Simulation summary

Q: What does PBEsol, at the ground state's structure give for Al5 Gd1 Lu2 O12 in I-42d, No. 122?
A: The estimated energy separation from the Ce³⁺ 5d state to the conduction band minimum is 0.70 eV.

Task: estimate the r²SCAN result for Al3 Co4 Mn1 in Pmmm, No. 47.
Answer: saturation magnetization 0.59 T and spin polarization ratio at the Fermi level 41 %